Q: What does DFT-r2SCAN give for orthorhombic CoVO4 in Pnc2, #30?
A: The unit-cell volume (12 atoms) is 108.6 Å³ and the volume per atom is 9.050 Å³.

Task: estimate the DFT-PBEsol result for tetragonal Li2SrHg2 in I4/mmm, #139.
Answer: unit cell volume 226.6 Å³ and number of atoms in the cell 10